Na2MgSiO4 (No. 7) by r2SCAN meta-GGA → mean vibrational wavenumber of the Na sublattice 205 cm⁻¹, mean vibrational wavenumber of the Mg sublattice 373 cm⁻¹, mean vibrational wavenumber of the Si sublattice 584 cm⁻¹, mean vibrational wavenumber of the O sublattice 475 cm⁻¹
Sm2SiO4Se (No. 57) by r2SCAN meta-GGA → mean vibrational wavenumber of the Sm sublattice 129 cm⁻¹, mean vibrational wavenumber of the Si sublattice 587 cm⁻¹, mean vibrational wavenumber of the O sublattice 485 cm⁻¹, mean vibrational wavenumber of the Se sublattice 132 cm⁻¹
Ti5Se4 (No. 87) by r2SCAN meta-GGA → mean vibrational wavenumber of the Ti sublattice 220 cm⁻¹, mean vibrational wavenumber of the Se sublattice 165 cm⁻¹
δ′-SrSiO3 (P21/c) by r2SCAN meta-GGA → mean vibrational wavenumber of the Sr sublattice 137 cm⁻¹, mean vibrational wavenumber of the Si sublattice 590 cm⁻¹, mean vibrational wavenumber of the O sublattice 479 cm⁻¹
wurtzite SiC by r2SCAN meta-GGA → mean vibrational wavenumber of the Si sublattice 469 cm⁻¹, mean vibrational wavenumber of the C sublattice 735 cm⁻¹
TmCrO4 (No. 98) by r2SCAN+U → mean vibrational wavenumber of the Tm sublattice 129 cm⁻¹, mean vibrational wavenumber of the Cr sublattice 406 cm⁻¹, mean vibrational wavenumber of the O sublattice 429 cm⁻¹
MgAl2Te2Se2 (No. 1) by r2SCAN+rVV10 → mean vibrational wavenumber of the Mg sublattice 234 cm⁻¹, mean vibrational wavenumber of the Al sublattice 297 cm⁻¹, mean vibrational wavenumber of the Te sublattice 103 cm⁻¹, mean vibrational wavenumber of the Se sublattice 139 cm⁻¹
Li2ZrN2 (No. 164) by r2SCAN meta-GGA → mean vibrational wavenumber of the Li sublattice 464 cm⁻¹, mean vibrational wavenumber of the Zr sublattice 202 cm⁻¹, mean vibrational wavenumber of the N sublattice 475 cm⁻¹